Calculated properties

formula & symmetry & system & functional & remark & result \\
\hline
MnNpO4 & Cmmm & - & r2SCAN+U & - & closest Mn–O contact distance 1.96 Å; closest Np–O contact distance 1.97 Å \\
Co2Ti3Al3 intermetallic & P4/mmm, no. 123 & - & GGA-PBEsol & - & electronic DOS in a window of about ±0.2 eV centered on the Fermi energy 0.704 states/eV per atom \\
C12H14Br2N2O4Zn & P-1 & - & r2SCAN+rVV10 & - & E_above_hull 327 meV/atom; cohesive energy Ec 4.56 eV atom⁻¹; volumetric mass density 2.12 g/cm3 \\
Ba2Au3GaAl4 & P-4m2 & - & r²SCAN & - & zz component of the Ba electric-field-gradient tensor in its principal axis system 4.21 ×10²¹ V/m²; (Vxx − Vyy)/Vzz at the Ba site 0.51; magnitude of the Ba quadrupole coupling constant 24.0 MHz; highest NQR transition frequency for Ba 12.5 MHz; zz component of the Ga electric-field-gradient tensor in its principal axis system -7.50 ×10²¹ V/m²; (Vxx − Vyy)/Vzz at the Ga site 0.00 \\
ordered SnS1.5Se0.5 & C2/m, no. 12 & biaxially strained by +2% in the (001) plane & rev-vdW-DF2 & - & reciprocal of the direction-averaged inverse hole effective mass 0.887 m0; energy relative to the unstrained structure 4.250 meV/atom; mean biaxial stress (tension positive) 1.405 GPa \\
Cu3POSe3 & Cm & Br on Se's site, site 4b at 0.03 0.26 0.84 & r2SCAN with HSE06 band edges & - & trap level Et − Ev (-/+) 0.17 eV; trap depth Ec − Et (-/+) 1.10 eV \\
Fe2ZrYGe2C & Cm, no. 8 & - & r²SCAN & - & plasma energy 2.24 eV; Fermi velocity vF (rms) 3.01 ×10⁵ m/s; λ × ρ0 31.3 ×10⁻¹⁶ Ω m²; minimum plasma frequency 2.02 eV; maximum plasma frequency 2.38 eV; product of bulk resistivity and mean free path (ρ0λ) along the optimal axis 29.5 ×10⁻¹⁶ Ω m² \\
Cd4SnSe4Te & R3m, no. 160 & - & GGA-PBEsol & - & electronic DOS in a window of about ±0.2 eV centered on the Fermi energy 0.136 states/eV per atom \\
zirconium tantalum tin sulfide ZrTaSn2S8 & P2/m, no. 10 & tin-site indium (InSn) (site 2 of 2), 1 of 4 replaced & rVV10 & doubtful: the average over energy may be far from the value at the Fermi level itself, and can even change the other way & electronic DOS in a window of about ±0.4 eV centered on the Fermi energy 0.380 states/eV per atom \\
BeN6O14 & Fdd2, no. 43 & - & r2SCAN+rVV10 & - & E_above_hull 31 meV/atom; cohesive energy Ec 3.92 eV atom⁻¹; volumetric mass density 2.20 g/cm3 \\
BaLaLuO2 & P4/mmm & 1 + 1 superlattice & SevenNet-0 (machine-learned potential) & - & cell volume per atom 27 Å3/atom \\
amorphous S0.43Se0.38Sb0.19 & - & - & r2SCAN+rVV10 & a learned potential made the glass & specific heat capacity in the harmonic approximation at 100 K 0.243 J/(g K); specific heat capacity in the harmonic approximation at 150 K 0.293 J/(g K); specific heat capacity in the harmonic approximation at 200 K 0.320 J/(g K); specific heat capacity in the harmonic approximation at 250 K 0.336 J/(g K); specific heat capacity in the harmonic approximation at 300 K 0.346 J/(g K); specific heat capacity in the harmonic approximation at 400 K 0.357 J/(g K) \\
Ba7SrPd3 & Cm & - & r2SCAN+rVV10 & - & single-crystal elastic constant C46 -2.6 GPa \\
Ni6PtPd5Fe2Mn2 & Fmmm, no. 69 & - & GGA-PBEsol & - & electronic DOS in a window of about ±0.4 eV centered on the Fermi energy 0.773 states/eV per atom; spin polarisation in the vicinity of the Fermi level -25.66 %; highest spin moment of any atom 3.579 Bohr magnetons; ΔH_mix relative to MnFePt3Ni3 (Pmmm) and MnFePd3Ni3 (Pmmm) 1.209 meV/atom \\
P-3m1 SnSe2(0001) on Pm-3m KMgF3(100) & - & - & r2SCAN+rVV10 & - & work of interfacial separation 0.25 J m⁻²; closest atomic contact across the interface 3.16 Å; dipole-induced potential shift at the interface 0.06 eV \\
Pd7InGe2 & I4/mmm & - & r²SCAN & - & 4d-projected electron count per Pd site in the occupied bands 9.3; occupied Pd 4d band center relative to the Fermi level -3.20 eV; 5s-projected electron count per In site in the occupied bands 1.1; occupied In 5s band center relative to the Fermi level -6.14 eV; 5p-projected electron count per In site in the occupied bands 2.0; occupied In 5p band center relative to the Fermi level -3.67 eV \\